DFT results

CuPd2O5 [#15] by r²SCAN with spin–orbit coupling -> spin magnetisation 0.14 T
Ca38Mn7Bi15N15 [P4/mmm] by r²SCAN+rVV10 -> density 5.32 g/cm³, energy above competing phases 0 meV/atom, cohesive energy 4.05 eV/atom
C20H28N2O4 [#2] by r²SCAN+rVV10 shifted to the HSE06 gap -> refractive index at long wavelengths 1.79, electronic permittivity 3.20, refractive index at 589 nm 1.86, birefringence at long wavelengths 0.440, birefringence at 589 nm 0.560, Abbe number 13
CaGeP2 [C2/c] by r2SCAN -> energy above hull 75 meV/atom, cohesive energy 3.83 eV/atom, density 3.23 g/cm³
SrAu4Bi [#216] by r2SCAN -> states at the Fermi level 0.35 per eV per atom
monolayer HfS2 on Ti3C2Cl2 by r²SCAN+rVV10 -> unrelaxed work of separation 0.244 J/m², spacing 3.32 Å, work function of the contact 4.52 eV, change of vacuum level on adding the sheet 0.614 eV
SmErO3 [#62] by r²SCAN+rVV10 -> density 8.62 g/cm³, energy above competing phases 30 meV/atom
YHf2P3 [Immm] by r2SCAN (remark: metallic, and in good metals electrons carry most of the heat) -> bulk over shear modulus 1.61, longitudinal sound speed 5.52 km/s, transverse sound speed 3.21 km/s, mean sound speed 3.56 km/s, Debye temperature 396 K, minimum lattice thermal conductivity 0.93 W/(m K)